First-principles data

We ran r²SCAN+rVV10 on Sr2Hf3S8 (C2/m) and found that its energy offset between the first and second valence bands is 0.00 eV.
We ran r²SCAN+rVV10 on C24H30Cl2N2O6 (P-1) and found that its energy offset between the first and second valence bands is 0.02 eV.
We ran DFT-r2SCAN on KNaLaNbO5 (P4/nmm) and found that its energy offset between the first and second valence bands is 0.00 eV.
We ran r²SCAN+rVV10 on C7H7CuINO2 (P21/c) and found that its energy offset between the first and second valence bands is 0.00 eV.
When MgF2 (Imma) is calculated with DFT-r2SCAN, the energy offset between the first and second valence bands is 0.02 eV.
When Ca(OH)2 (C2/c) is calculated with DFT-r2SCAN, the energy offset between the first and second valence bands is 0.05 eV.
When Ba2GeTe2S2 (P21/m) is calculated with r²SCAN+rVV10, the energy offset between the first and second valence bands is 0.42 eV.
We ran DFT-r2SCAN on TlNdP4O12 (P21/c) and found that its energy offset between the first and second valence bands is 0.00 eV.
We ran r²SCAN+rVV10 on KLaSiSe4 (P21) and found that its energy offset between the first and second valence bands is 0.14 eV.
When KAu3S2 (P-3m1) is calculated with r²SCAN+rVV10, the energy offset between the first and second valence bands is 0.00 eV.
We ran r²SCAN+rVV10 on Cs3Rb2InCl6 (C2/m) and found that its energy offset between the first and second valence bands is 1.54 eV.
We ran DFT-r2SCAN on RbKCl2F2 (I4mm) and found that its energy offset between the first and second valence bands is 0.00 eV.
We ran DFT-r2SCAN on CsK2AuO2 (Pnma) and found that its energy offset between the first and second valence bands is 0.00 eV.
We ran r²SCAN+rVV10 on Mg3Ge2O5(OH)4 (P31m) and found that its energy offset between the first and second valence bands is 0.00 eV.
When Na4ZnU3N8 (R-3m) is calculated with DFT-r2SCAN, the energy offset between the first and second valence bands is 0.35 eV.
We ran DFT-r2SCAN on ScAl2F9 (P-3m1) and found that its energy offset between the first and second valence bands is 0.00 eV.
We ran DFT-r2SCAN on NaAuO2 (Cmcm) and found that its energy offset between the first and second valence bands is 0.01 eV.
We ran r²SCAN+rVV10 on BaY2PdSe4 (Cmcm) and found that its energy offset between the first and second valence bands is 0.08 eV.
We ran DFT-r2SCAN on RaCa2In6O12 (P-6) and found that its energy offset between the first and second valence bands is 0.01 eV.
When CsGaHP3O10 (C2) is calculated with DFT-r2SCAN, the energy offset between the first and second valence bands is 0.11 eV.
When AgVTeO5 (P21/c) is calculated with DFT-r2SCAN, the energy offset between the first and second valence bands is 0.00 eV.
We ran DFT-r2SCAN on LiGe3P3 (Pmc21) and found that its energy offset between the first and second valence bands is 0.44 eV.
When Sr11InP9 (Iba2) is calculated with r²SCAN+rVV10, the energy offset between the first and second valence bands is 0.11 eV.
We ran r²SCAN+rVV10 on Ba4RhAsBr2 (P2/m) and found that its energy offset between the first and second valence bands is 0.19 eV.